Calculated properties

crystal; symmetry; case; theory; result
Fe6SiC2F6; P-31m; on the lattice of Ti6SiC2F6; r2SCAN+rVV10; "average nearest-neighbour interatomic distance 2.062 Å; mean Fe-site bond distance (CN = 6) 2.179 Å"
Nb4Mn2In5; P2/m; -; r2SCAN; "mean Bader charge on niobium atoms 0.66 e; mean Bader charge on manganese atoms -0.59 e; mean Bader charge on indium atoms -0.29 e"
orthorhombic CuIrVW; No. 47; -; r2SCAN; E_f -0.1 eV per atom
Ba3MnUS6; R-3c; -; r2SCAN+rVV10; cell volume per atom 26 Å³/atom